Simulation summary

At the r2SCAN+rVV10 level, C9H10N2O4 (P-1) shows a distance to the next valence band of 0.00 eV.